## YAl₇N₈ (yttrium aluminum nitride) in Cm
r2SCAN results
mean αL (200 K): 1.9 ppm/K
mean αL (300 K): 3.4 ppm/K
mean αL (400 K): 4.4 ppm/K
mean αL (500 K): 5.0 ppm/K
mean αL (700 K): 5.6 ppm/K
mean αL (1000 K): 5.9 ppm/K